DFT results

Task: estimate the DFT-PBEsol result for the barium bismuth indium selenide Ba₂BiInSe₅ [Cmc2₁].
Answer: volume of the conventional unit cell 1065 Å³ and number of formula units Z 4

Task: estimate the DFT-PBE result for SnGeSi₂O₈ [Pm].
Answer: cell volume V 113.8 Å³, number of formula units Z 1 and volume per atom 9.480 Å³

Task: estimate the DFT-PBEsol result for the zinc cadmium nickel oxide ZnCdNi₄O₈ [F4̄3m].
Answer: unit-cell volume 574.1 Å³ and number of formula units Z 4

Q: What does DFT-r2SCAN give for the barium neodymium copper telluride BaNdCuTe₃ [Cmcm]?
A: The cell volume is 790.1 Å³ and the number of formula units Z is 4.

Q: What does PET-OMat-S (machine-learned potential) give for CsLiCdTe2 [I-4m2]?
A: The unit cell volume (10 atoms) is 353.0 Å³.

Q: What does DFT-PBEsol give for BaB₅O₄ [Pmn2₁]?
A: The volume of the unit cell is 387.6 Å³, the number of formula units Z is 4 and the volume per atom is 9.690 Å³.

Q: What does SevenNet-l3i5 (machine-learned potential) give for the magnesium silver tin telluride MgAg₂SnTe₄ [P4̄2m]?
A: The cell volume is 275.8 Å³ and the number of atoms in the cell is 8.

Task: estimate the Stillinger-Weber (force field) result for Cd₃SeTe₂ [P4̄m2].
Answer: cell volume (12 atoms) 381.5 Å³